Computed values

We ran r2SCAN (on a learned potential's structures, which DFT didn't relax again where its forces were small, with any size correction from that potential's own relaxations) on orthorhombic lanthanum gallium oxide (ion: O, by: vacancy, directions: 3) (remark: here with no correction for the supercell's size) and found that its oxygen vacancy migration energy for three-dimensional diffusion is 0.44 eV.